Crystal, Symmetry, Theory, Unit cell volume (hexagonal axes) [Å³], Number of atoms in the cell
FeCr3Mo2, No. 166, DFT-LDA, 218.5, 18